Mobile holes (h⁺) in m-Li2ZrO3 was studied in HSE06+SOC, where its thermopower at 900 K for a doping level of 1e+18 cm⁻³ equals 871 μV/K, its thermopower at 900 K for a doping level of 1e+19 cm⁻³ equals 673 μV/K, its thermopower at 900 K for a doping level of 1e+20 cm⁻³ equals 475 μV/K and its thermopower at 900 K for a doping level of 1e+21 cm⁻³ equals 282 μV/K.